Simulation summary

| crystal | space group | method | electronic DOS at the Fermi energy [per eV per atom] |
|---|---|---|---|
| Fe3Pt4Ag | P4/mmm | r²SCAN | 0.61 |
| Hf3CoC | #63 | r²SCAN | 0.53 |
| Ti2CBi | R-3m | r²SCAN | 0.69 |
| Pt6Sn2B | #12 | r²SCAN | 0.28 |
| Ca2MnZn3Ge4 | #115 | r²SCAN | 0.14 |
| YbAuIn2 | #63 | r²SCAN | 0.51 |
| NbNi4Au | #216 | r²SCAN | 0.60 |
| LiNb2B6 | P6/mmm | r²SCAN | 0.22 |
| Fe2Pt8Zn | #12 | r²SCAN | 0.64 |
| Ca3AgAu2 | #65 | r²SCAN | 0.72 |
| LaCu3Al5 | Cmcm | r²SCAN | 0.21 |
| ScAg4 | I4/m | r²SCAN | 0.36 |
| BaAu2Ga2Sn | #164 | r²SCAN | 0.39 |
| Y2CoGe3 | #8 | r²SCAN | 0.49 |
| LaY3Rh4 | #166 | r²SCAN | 0.62 |
| Y2Pd4CuAs3 | P-4m2 | r²SCAN | 0.41 |